VMoGe4 (C2/m, No. 12) by r2SCAN => d ln μ/d ln V of the magnetic moment μ 7.65, bulk modulus 149 GPa